With r2SCAN+rVV10, we obtain for K2BiPuSe4 (P2/m) an energy above hull of 0.0 meV/atom, a cohesive energy of 3.75 eV/atom, a density of 5.86 g/cm³ and a formation energy with spin-orbit coupling of -1.333 eV/atom.

With r2SCAN+rVV10, we obtain for K3AsS4 (Pnma) an energy above hull of 0.0 meV/atom, a cohesive energy of 3.32 eV/atom and a density of 2.42 g/cm³.

Calculations on orthorhombic CsCe2CuSeS3 (Cmcm) with r2SCAN+rVV10 yield an energy above hull of 0.0 meV/atom, a cohesive energy of 5.08 eV/atom and a density of 5.01 g/cm³.

With DFT-r2SCAN, we obtain for monoclinic HoAuO3 (P2_1/m) (remark: 4f levels left out) an energy above hull of 0.0 meV/atom, a density of 10.85 g/cm³ and a formation energy with spin-orbit coupling of -2.116 eV/atom.

Calculations on monoclinic Li2MgVO4 (P2/m) with r2SCAN+U yield an energy above hull of 43 meV/atom and a density of 3.61 g/cm³.

With DFT-r2SCAN, we obtain for CaGe4O9 (C2) an energy above hull of 27 meV/atom, a cohesive energy of 5.14 eV/atom and a density of 4.65 g/cm³. Experimentally, CaGe4O9 (hexagonal) has a density of 4.61 g/cm³.

With r2SCAN+U+rVV10, we obtain for CsRbV2Br8 (R-3) an energy above hull of 88 meV/atom and a density of 3.62 g/cm³.

With r2SCAN+rVV10, we obtain for rhombohedral Tl8NpS6 (R-3) an energy above hull of 31 meV/atom, a cohesive energy of 3.53 eV/atom, a density of 7.88 g/cm³ and a formation energy with spin-orbit coupling of -0.647 eV/atom.

With r2SCAN+U, we obtain for trigonal Tl3AgPu2O9 (P-3m1) an energy above hull of 286 meV/atom and a density of 9.44 g/cm³.

With r2SCAN+rVV10, we obtain for tetragonal TlAg2GaSe4 (I-4) an energy above hull of 27 meV/atom, a cohesive energy of 3.18 eV/atom, a density of 6.30 g/cm³ and a formation energy with spin-orbit coupling of -0.359 eV/atom.

With DFT-r2SCAN, we obtain for tetragonal Sr5Cu2N4 (P4/ncc) an energy above hull of 9 meV/atom, a cohesive energy of 3.88 eV/atom and a density of 4.43 g/cm³.

With r2SCAN+rVV10, we obtain for monoclinic Na2In2Se3S (C2) an energy above hull of 49 meV/atom, a cohesive energy of 3.33 eV/atom and a density of 3.98 g/cm³.